Simulation summary

- CuMgGa4S8 (space group P1): GGA-PBEsol enthalpy of formation -0.7 eV atom⁻¹
- Mg2Li2O3 (space group R-3m, no. 166): HSE enthalpy of formation -2.4 eV atom⁻¹
- YKO2 (space group R-3m, no. 166): GGA-PBE calculated density 4.05 g/cm3, energy above the convex hull of competing phases -112 meV per atom, cohesive energy (E_coh) 5.58 eV atom⁻¹
- ZrUB24 (space group R-3m, no. 166): r²SCAN enthalpy of formation -0.2 eV atom⁻¹
- Co3Si (space group P63/mmc): r²SCAN calculated density 8.03 g/cm3, energy above the convex hull of competing phases 98 meV per atom, cohesive energy (E_coh) 4.86 eV atom⁻¹, density of states at the Fermi level 0.57 per eV per atom
- TcVBr6 (space group P4_2/m, no. 84): r2SCAN+U+rVV10 largest altermagnetic splitting between spin-up and spin-down bands 0.58 eV, avg. altermagnetic splitting ΔE_avg 0.164 eV, E(lowest non-altermagnetic order) − E(lowest altermagnetic order) 0.6 meV per magnetic atom
- Bi2Sb4Se3Te6 (space group C2/m, no. 12), freestanding sheet, 1-layer: PBE+D3(BJ) energy of cleavage 0.4 J/m^2
- WO3 (space group Pm-3m, no. 221), -0.5% (001) biaxial strain: GW (G0W0@PBE) computed direct gap Eg,dir 2.243 eV [experiment: unstrained WO3 (P21/c): smallest direct gap 3.5 eV (direct optical gap, photoelectrochemical)]